First-principles data

According to hybrid DFT (HSE06), chromium replacing magnesium (Cr_Mg) in chalcopyrite MgGeAs2 has a ZPL for capture of a valence-band hole (initial charge state -1) of 1.29 eV, a Franck–Condon shift for hole capture at charge -1 of 0.11 eV, an emission peak energy for radiative hole capture in charge state -1 of 1.17 eV and a PL band width W(300 K) for hole capture by the -1 state of 0.18 eV.

According to r2SCAN with HSE06 band edges, nitrogen replacing oxygen (N_O) in Ba2MgB6O12 (R-3) (site 18f at 0.05 0.22 0.41) has a ZPL energy for electron capture by the 0 charge state of 4.63 eV, an E_rel (e⁻ capture at q = 0) of 1.50 eV, an average vibrational quantum for electron capture by a centre of charge 0 of 104 meV, a lower limit on the Huang–Rhys factor for electron capture by a center of charge 0 of 14.4, a classical barrier for nonradiative electron capture in the 0 charge state of 1.63 eV and an emission peak energy for radiative electron capture in charge state 0 of 3.13 eV.